DFT results

| crystal | symmetry | system | functional | remark | result |
|---|---|---|---|---|---|
| TiFeIrAl | F-43m | C on Al's site | r2SCAN with HSE06 band edges | - | unpaired electrons (charge +1) 0.00; unpaired electrons (charge 0) 1 |
| tetragonal double perovskite WCaSr<sub>2</sub>O<sub>6</sub> | - | calcium-site lanthanum (La<sub>Ca</sub>) | r2SCAN with HSE06 band edges | further charges may be stable; The perfect crystal gains by a distortion that a defect or a carrier set off in another calculation, so it is probably unstable at 0 K, and these numbers are for the undistorted form | unpaired electrons (charge +2) 1; unpaired electrons (charge +1) 0.00; unpaired electrons (charge 0) 1 |
| rhombohedral KZn2(BO3)Cl2 | R32, no. 155 | K vacancy | r2SCAN with HSE06 band edges | - | unpaired electrons (charge +1) 0.00; unpaired electrons (charge 0) 1; unpaired electrons (charge -1) 0.00 |
| ZrCu<sub>2</sub>Te<sub>3</sub> | #12 | zirconium-site vanadium | r2SCAN+rVV10 with HSE06 band edges | further charges may be stable | unpaired electrons (charge 0) 1; unpaired electrons (charge -1) 2 |
| Bi<sub>2</sub>BaB<sub>4</sub>O<sub>10</sub> | #14 | bismuth-site vanadium, site 4e at 0.27 0.65 0.63 | r2SCAN with HSE06 band edges | - | unpaired electrons (charge +2) 0.00; unpaired electrons (charge +1) 1; unpaired electrons (charge 0) 2; unpaired electrons (charge -1) 3; unpaired electrons (charge -3) 3; unpaired electrons (charge -4) 4 |
| w-boron nitride | - | nitrogen interstitial (N<sub>i</sub>) | r2SCAN with HSE06 band edges | - | unpaired electrons (charge +1) 2; unpaired electrons (charge 0) 1; unpaired electrons (charge -1) 0.00 |
| Na<sub>3</sub>SbO<sub>3</sub> | #217 | antimony-site tellurium (Te<sub>Sb</sub>) | r2SCAN with HSE06 band edges | - | unpaired electrons (charge +1) 0.00; unpaired electrons (charge 0) 1; unpaired electrons (charge -1) 0.00 |
| YAB (YAl3(BO3)4) | R32 | B on Al's site | r2SCAN with HSE06 band edges | further charges may be stable | unpaired electrons (charge 0) 0.00; unpaired electrons (charge -1) 1; unpaired electrons (charge -2) 0.00 |
| hexagonal diamond silicon | - | silicon vacancy (V<sub>Si</sub>) | r2SCAN with HSE06 band edges | In silicon so small a cell misses the pairing of the vacancy's bonds, so +1 comes out stable, which it isn't, and in r2SCAN the levels were 0.4 eV off | unpaired electrons (charge 0) 0.00; unpaired electrons (charge -1) 1; unpaired electrons (charge -2) 0.00 |
| orthorhombic magnesium silicon nitride | - | nitrogen interstitial (N<sub>i</sub>) | r2SCAN with HSE06 band edges | further charges may be stable | unpaired electrons (charge +2) 1; unpaired electrons (charge +1) 0.00; unpaired electrons (charge 0) 1; unpaired electrons (charge -1) 0.00; unpaired electrons (charge -3) 0.00 |
| chalcopyrite cadmium silicon arsenide | #122 | antisite arsenic on the silicon sublattice (As<sub>Si</sub>) | r2SCAN with HSE06 band edges | - | unpaired electrons (charge +1) 0.00; unpaired electrons (charge 0) 1; unpaired electrons (charge -1) 0.00 |
| BiF5 | I4/m | Zr on Bi's site | r2SCAN+rVV10 with HSE06 band edges | - | unpaired electrons (charge +1) 0.00; unpaired electrons (charge 0) 1; unpaired electrons (charge -1) 0.00 |
| Lu<sub>2</sub>CaO<sub>4</sub> | #62 | vacancy on the oxygen sublattice (V<sub>O</sub>), site 4c at 0.49 0.25 0.29 | r2SCAN with HSE06 band edges | further charges may be stable | unpaired electrons (charge +2) 0.00; unpaired electrons (charge +1) 1; unpaired electrons (charge 0) 0.00 |
| magnesium orthotellurate | #148 | oxygen-site nitrogen (N<sub>O</sub>), site 18f at 0.03 0.19 0.88 | r2SCAN with HSE06 band edges | - | unpaired electrons (charge +1) 2; unpaired electrons (charge 0) 1; unpaired electrons (charge -1) 0.00 |
| CdAg<sub>2</sub>SiTe<sub>4</sub> | #121 | cadmium-site cobalt (Co<sub>Cd</sub>) | r2SCAN+rVV10 with HSE06 band edges | - | unpaired electrons (charge +1) 4; unpaired electrons (charge 0) 3; unpaired electrons (charge -1) 2 |
| TiSc<sub>2</sub>CaO<sub>6</sub> | #146 | calcium-site lanthanum (La<sub>Ca</sub>) | r2SCAN with HSE06 band edges | further charges may be stable | unpaired electrons (charge +1) 0.00; unpaired electrons (charge 0) 1 |
| Au<sub>2</sub>SrO<sub>4</sub> | #88 | strontium-site lanthanum (La<sub>Sr</sub>) | r2SCAN with HSE06 band edges | further charges may be stable | unpaired electrons (charge +1) 0.00; unpaired electrons (charge 0) 1 |
| GeSi<sub>2</sub>O<sub>6</sub> | #15 | oxygen interstitial (O<sub>i</sub>) | r2SCAN with HSE06 band edges | - | unpaired electrons (charge +1) 1; unpaired electrons (charge 0) 0.00; unpaired electrons (charge -1) 1; unpaired electrons (charge -2) 0.00 |
| Ti<sub>3</sub>GeO<sub>8</sub> | #21 | antisite germanium on the titanium sublattice (Ge<sub>Ti</sub>), site 2a at 0 0 0 | r2SCAN with HSE06 band edges | - | unpaired electrons (charge +3) 1; unpaired electrons (charge +2) 0.00; unpaired electrons (charge +1) 1; unpaired electrons (charge 0) 0.00 |
| AlGaZn<sub>3</sub>Se<sub>6</sub> | #146 | vacancy on the aluminum sublattice (V<sub>Al</sub>) | r2SCAN with HSE06 band edges | - | unpaired electrons (charge -2) 1; unpaired electrons (charge -3) 0.00 |
| ReBa<sub>2</sub>LiN<sub>4</sub> | #11 | vacancy on the nitrogen sublattice (V<sub>N</sub>), site 2e at 0.37 0.25 0.03 | r2SCAN with HSE06 band edges | further charges may be stable | unpaired electrons (charge +1) 0.00; unpaired electrons (charge 0) 1 |
| BeZnGe<sub>2</sub>N<sub>4</sub> | #82 | zinc-site lithium (Li<sub>Zn</sub>) | r2SCAN with HSE06 band edges | further charges may be stable | unpaired electrons (charge 0) 1; unpaired electrons (charge -1) 0.00 |
| Na2Ca3Si6O16 | P-1 | interstitial Si | r2SCAN with HSE06 band edges | - | unpaired electrons (charge +4) 0.00; unpaired electrons (charge +2) 0.00; unpaired electrons (charge 0) 0.00; unpaired electrons (charge -1) 1; unpaired electrons (charge -2) 0.00 |
| MgInAlTe4 | I-4 | Si on Al's site | r2SCAN+rVV10 with HSE06 band edges | - | unpaired electrons (charge +1) 0.00; unpaired electrons (charge 0) 1; unpaired electrons (charge -1) 0.00 |